## CuIn5Se4S4 in P-42m, at 300 K
r2SCAN+rVV10 results
cubic force at classical thermal amplitudes (% of harmonic): 20
percentage of the inverse lifetime of heat-carrying phonons due to four-phonon collisions: 19
tunnelling contribution as a percentage of thermal conductivity: 3

## BaCaZnSb2 in Cmc21, orthorhombic, at T = 600 K
r2SCAN+rVV10 results
cubic force at classical thermal amplitudes (% of harmonic): 28
percentage of the inverse lifetime of heat-carrying phonons due to four-phonon collisions: 16
tunnelling contribution as a percentage of thermal conductivity: 15

## NdCrS3 in Pnma, orthorhombic, at T = 300 K
r2SCAN meta-GGA results
cubic force at classical thermal amplitudes (% of harmonic): 15
percentage of the inverse lifetime of heat-carrying phonons due to four-phonon collisions: 5
tunnelling contribution as a percentage of thermal conductivity: 4

## IrIn3 in Pnma, at 600 K
r2SCAN meta-GGA results
cubic force at classical thermal amplitudes (% of harmonic): 28
percentage of the inverse lifetime of heat-carrying phonons due to four-phonon collisions: 13
tunnelling contribution as a percentage of thermal conductivity: 22

## Na2Ho2B2TeO10 in P21/c, monoclinic, at T = 300 K
r2SCAN meta-GGA results
cubic force at classical thermal amplitudes (% of harmonic): 14
percentage of the inverse lifetime of heat-carrying phonons due to four-phonon collisions: 8
tunnelling contribution as a percentage of thermal conductivity: 10

## Ba2AgAs in Fm-3m, cubic, at T = 300 K
r2SCAN+rVV10 results
cubic force at classical thermal amplitudes (% of harmonic): 24
percentage of the inverse lifetime of heat-carrying phonons due to four-phonon collisions: 13
tunnelling contribution as a percentage of thermal conductivity: 8

## BaAg2O4 in I41/a, tetragonal, at T = 300 K
r2SCAN meta-GGA results
cubic force at classical thermal amplitudes (% of harmonic): 16
percentage of the inverse lifetime of heat-carrying phonons due to four-phonon collisions: 4
tunnelling contribution as a percentage of thermal conductivity: 3

## LaYO2Se in P21/m, at 600 K
r2SCAN meta-GGA results
cubic force at classical thermal amplitudes (% of harmonic): 19
percentage of the inverse lifetime of heat-carrying phonons due to four-phonon collisions: 14
tunnelling contribution as a percentage of thermal conductivity: 10

## SrCa3Se4 in Cmmm, orthorhombic, at T = 300 K
r2SCAN+rVV10 results
cubic force at classical thermal amplitudes (% of harmonic): 18
percentage of the inverse lifetime of heat-carrying phonons due to four-phonon collisions: 10
tunnelling contribution as a percentage of thermal conductivity: 2

## alpha-La2S3, at T = 300 K
r2SCAN+rVV10 results
cubic force at classical thermal amplitudes (% of harmonic): 15
percentage of the inverse lifetime of heat-carrying phonons due to four-phonon collisions: 4
tunnelling contribution as a percentage of thermal conductivity: 7

## Sc2CF2 in P-3m1, trigonal, at T = 600 K
r2SCAN+rVV10 results
cubic force at classical thermal amplitudes (% of harmonic): 21
percentage of the inverse lifetime of heat-carrying phonons due to four-phonon collisions: 11
tunnelling contribution as a percentage of thermal conductivity: 11

## FeVSbO6 in P42nm, tetragonal, at T = 600 K
r2SCAN+U results
cubic force at classical thermal amplitudes (% of harmonic): 19
percentage of the inverse lifetime of heat-carrying phonons due to four-phonon collisions: 8
tunnelling contribution as a percentage of thermal conductivity: 14